{"formula": "RbGd2CuS4", "sg": "Cmcm", "case": "temperature: 300, mass of: Cu, mass: 127.1", "xc": "Boltzmann equation in the hybrid HSE06, with Cu's mass set to 127.1", "mean relative phonon linewidth at 300 K (BTE, HSE06, one element's mass changed) [%]": 2.46, "proportion of lattice thermal conductivity due to interband phonon tunnelling at 300 K (Boltzmann transport, HSE06, modified mass for one element) [%]": 5.90, "Γ_4ph/Γ_total of heat-carrying modes (300 K, BTE, HSE06, modified mass for one element) [%]": 10.8, "Λ50% of κL accumulation (300 K, BTE, HSE06, one element's mass changed) [nm]": 35.1}